Calculated properties

compound, space group, theory, result
In3GaAl4N2P6, "Cm, monoclinic", MACE-MPA-0 (machine-learned potential), cell volume V 645.0 Å³; number of atoms in the cell 32
BaAg2SnS4, "I222, orthorhombic", optB86b-vdW, unit cell volume 396.8 Å³; number of formula units Z 2
CsBr3, Pnma, SevenNet-0 (machine-learned potential), cell volume V 686.5 Å³; number of atoms in the cell 16; volume per atom 42.91 Å³
La2ScRh3As4, "P-4m2, tetragonal", DFT-r2SCAN, unit-cell volume (Z = 1) 197.3 Å³